GGA-PBEsol gives BiAgOSe (P4/nmm, tetragonal) a unit cell volume of 147.9 Å³ and a number of atoms in the cell of 8.